When Bi2La6ON in #225 is calculated with r2SCAN+rVV10, the per-atom electron population of the occupied La(5d) states is 2.0, the EF-referenced center of mass of the occupied La 5d partial DOS is -2.06 eV, the per-atom electron population of the occupied La(4f) states is 0.2, the EF-referenced center of mass of the occupied La 4f partial DOS is -1.93 eV, the per-atom electron population of the occupied Bi(6s) states is 1.6 and the EF-referenced center of mass of the occupied Bi 6s partial DOS is -11.27 eV. We ran GGA-PBEsol on GaCo2Ta in #123 and found that its DOS within ~0.2 eV of EF is 0.741 states/eV per atom, its average Fermi velocity is 2.825 10⁵ m/s, its spin polarization near the Fermi level is 22.25 % and its maximum local spin moment is 0.658 μ_B. We ran r²SCAN on Ni3Y2Ge4 in #64 and found that its (ρλ)_max (worst transport axis) is 19.7 ×10⁻¹⁶ Ω m². We ran DFT-LDA on NiAgIr3 in Cm (remark: doubtful: it includes the strain energy of another functional's geometry) and found that its heat of formation is 0.23 eV atom⁻¹. We ran r2SCAN+U+rVV10 shifted to the HSE06 gap on SnCrTlCl6 in #149 and found that its refractive index extrapolated to infinite wavelength is 1.99, its electronic contribution to the dielectric constant is 3.98, its n at 589 nm is 2.09, its Δn (long-wavelength limit) is 0.062, its birefringence at 589 nm is 0.072 and its direct absorption onset at α = 1 μm⁻¹ is 2.60 eV. When PtNiDy2O6 in #14 is calculated with r2SCAN+U (remark: 4f moments left out), the magnetic moment is 0.20 μ_B/atom. We ran r2SCAN+rVV10 on NpPb2LiTe4 in #10 and found that its mean atomic volume is 32.3 Å³ per atom. When SrCO3 in #40 is calculated with r²SCAN, the heat of formation is -2.42 eV atom⁻¹. As measured, SrCO3 (strontianite, Pnma) has a formation enthalpy of -1218.7 kJ/mol (298 K). We ran r²SCAN on the (210) surface of Rh2Sn in Pnma (ending in RhSn over Rh) and found that its Sn surface-atom displacement along the outward normal, referenced to the slab center is 0.08 angstrom and its Rh surface-atom displacement along the outward normal, referenced to the slab center is -0.19 angstrom. When holes in DyIr3B2 in P6/mmm is calculated with HSE, the absolute Seebeck coefficient S(T = 600 K) at doping level N = 1e+18 cm⁻³ is -12 μV/K, the absolute Seebeck coefficient S(T = 600 K) at doping level N = 1e+19 cm⁻³ is -12 μV/K, the absolute Seebeck coefficient S(T = 600 K) at doping level N = 1e+20 cm⁻³ is -12 μV/K and the absolute Seebeck coefficient S(T = 600 K) at doping level N = 1e+21 cm⁻³ is -12 μV/K. When HgPdLa(10-10) in #189 (6.7 Å film) is calculated with SCAN+rVV10, the WF is 3.09 eV. We ran r²SCAN on a-Al2O3 covered by crystalline Hf3TiN4, interfacial oxygen 4.5 nm⁻² (remark: a learned potential made the glass) and found that its vacuum WF of the gate electrode with the dielectric removed is 5.270 eV. We ran HSE on Y4AsBiSb2 in #65 (-2.4% biaxial strain in the (001) plane) and found that its calculated E_gap is 0.00 eV. When NiMnSc2O6 in P21/c (at 300 K) is calculated with r2SCAN+U, the lattice thermal conductivity (kL) is 4.9 W/(m·K), the isotopically pure lattice thermal conductivity is 4.9 W/(m·K), the lattice thermal conductivity of a polycrystal with 100 nm grains is 3.8 W/(m·K), the lattice thermal diffusivity αL is 1.6 mm²/s, the constant-volume volumetric heat capacity ρc_v is 3.14 MJ/(m³ K) and the specific-heat-weighted anharmonic phonon linewidth in percent of frequency is 2.6. When TaZr3Si2(001) in #42 is calculated with r²SCAN, the surface energy is 2.47 J/m2. When Co4TaHf in #216 is calculated with r²SCAN, the first-neighbor distance r(Co–Co) is 2.41 angstrom, the minimum hafnium–cobalt bond distance d_min is 2.83 angstrom and the minimum tantalum–cobalt bond distance d_min is 2.83 angstrom. When Zn3BeTe4 in #215 (-1.5% biaxial strain in the (001) plane) is calculated with GGA-PBEsol, the strain-induced change in total energy is 3.162 meV per atom and the mean biaxial stress (tension positive) is -1.196 GPa. We ran r2SCAN shifted to the HSE06 gap on Hf2ON2 in #1 and found that its real part of the refractive index at 589 nm with the electric field 54° off the b axis is 2.57, its real part of the refractive index at 589 nm with the electric field 36° off the b axis is 2.58 and its refractive index at 589 nm at 25° to the c axis is 2.58. When Al2ZnSe3S in #1 is calculated with r²SCAN (remark: signs depend on the cell's orientation), the electro-optic tensor element r13 is -0.17 pm/V, the electro-optic tensor element r22 is 0.17 pm/V, the electro-optic tensor element r32 is 0.16 pm/V, the electro-optic tensor element r23 is 0.13 pm/V, the electro-optic tensor element r33 is 0.12 pm/V and the electro-optic tensor element r53 is -0.06 pm/V. We ran r2SCAN+rVV10 on Na3YI6 in C2 and found that its heat of formation is -1.52 eV atom⁻¹. When amorphous Ge21Se42S37 is calculated with r2SCAN with HSE06's shift (remark: a learned potential made the glass), the refractive index n at λ = 1550 nm is 2.244. When Bi3TiCa in #57 is calculated with r2SCAN+rVV10, the average Bader volume per Ca atom is 15.5 Å³, the average Bader volume per Ti atom is 12.6 Å³ and the average Bader volume per Bi atom is 37.5 Å³. We ran r²SCAN on Rh4Cu3CaO12 in #204 and found that its ε″ (interband, 3 eV) is 9.2 and its ε″ (interband, 5 eV) is 4.8. We ran r²SCAN on Ti10Ge3As3 in #189 and found that its heat of formation is -0.86 eV atom⁻¹. When the V(Sb) defect in AgCaSbTe3 in #11 is calculated with r2SCAN+rVV10 with HSE06 band edges (remark: further charges may be stable), the (+1/-3) thermodynamic transition level above the valence band edge is 0.13 eV and the (+1/-3) thermodynamic transition level below the conduction band edge is 1.09 eV. We ran r2SCAN with HSE06 band edges on the Mg(Al) defect in Al2MgO4 spinel in #227 (in the growth that favours it most) (remark: further charges may be stable) and found that its formation energy (EF = Eg/2) is -0.20 eV. We ran r²SCAN on FeNbAs in #62 and found that its average Bader volume per Nb atom is 14.5 Å³, its average Bader volume per Fe atom is 11.7 Å³ and its average Bader volume per As atom is 17.8 Å³. We ran r²SCAN on CdAg2GeS4 in #121 and found that its maximum longitudinal piezoelectric stress coefficient is 0.34 C/m², its max. longitudinal piezo coefficient d is 8.0 pC/N, its max. piezo charge constant d (shear mode) is 15.9 pC/N, its abs(dh) is 0.0 pC/N, its largest longitudinal piezoelectric voltage constant is 89.6 mV m/N and its maximum k_t² is 1.5 %. When V2Ba2O7 in #2 is calculated with r²SCAN, the cV(298 K) is 0.429 J g⁻¹ K⁻¹. We ran HSE on KPaAs2O8 in #164 and found that its calculated E_gap is 4.49 eV. We ran r²SCAN on BiTlRbF6(100) in #14 and found that its surface energy is 0.16 J/m2. We ran r²SCAN on NiCo2Ge2 in #51 and found that its magnetic moment is 0.15 μ_B/atom.